At the r2SCAN level, LiBaCu2P2 [P-3m1] shows a maximum ρλ over the transport axes of 24.7 ×10⁻¹⁶ Ω m².
According to r2SCAN+rVV10, DyPSe3S [P-1] has a minimum phosphorus–sulfur bond distance d$_{min}$ of 2.07 Å, a minimum phosphorus–selenium bond distance d$_{min}$ of 2.16 Å and a minimum dysprosium–sulfur bond distance d$_{min}$ of 2.80 Å.
According to r2SCAN+rVV10, ZrSnS$_3$ [Pnma] (remark: the highest of several in any direction) has a Γ-point LO phonon wavenumber of 339 1/cm.
At the r2SCAN level, Sr2CoPN [P21/m] shows an energy separation to the next valence band of the same spin of 0.00 eV.
According to r2SCAN, Ga$_3$AlNSb$_3$ [Pm] has a DOS near E$_F$ (about ±0.4 eV) of 0.140 states/eV per atom and a highest zone-center phonon frequency of the computed cell of 517.9 1/cm.
According to HSE06, SrAu$_2$(SO$_4$)$_4$ [C2/m] has a calculated band gap of 3.60 eV.
At the r2SCAN level, Ti3Pt3Pb2Si [P3m1] (on the lattice of Ti3Pt3Ge2Si) shows an average nearest-neighbor distance of 2.494 Å and a mean bond length between the Pb site and its 4 nearest neighbours of 2.610 Å.
According to r2SCAN+rVV10, CuPd$_2$Te$_6$ [P$\bar{3}$1m] has a Cu-site V$_{zz}$ of 0.47 ×10²¹ V/m², a Cu quadrupolar asymmetry parameter η$_Q$ of 0.00, an unsigned quadrupole coupling constant (QCC) of Cu of 2.50 MHz, a highest Cu NQR frequency of 1.25 MHz, a Pd-site V$_{zz}$ of 1.58 ×10²¹ V/m² and a Pd quadrupolar asymmetry parameter η$_Q$ of 0.00.